Q: What does r2SCAN meta-GGA give for Ti3ON [R3c]?
A: The volume-normalized absorption cross section of a small nanosphere in water (400–700 nm) is 14 μm²/μm³ and the volume-normalized absorption cross section of a small nanosphere in water (700–1350 nm) is 5.0 μm²/μm³.

Q: What does r2SCAN+rVV10 give for PtSbSe4 [C2/m]?
A: The (ρλ)_max (worst transport axis) is 37.5 ×10⁻¹⁶ Ω m².

Task: estimate the r2SCAN+U result for NaLuFeO3 [Cmcm].
Answer: ΔH_f -2.36 eV/atom

Task: estimate the r2SCAN+rVV10 result for C15H18O3S [P21].
Answer: hole eff. mass (2° from a) 2.6 m0, b-axis hole effective mass 5.3 m0 and m* of holes at 2° from the normal to (001) 20 m0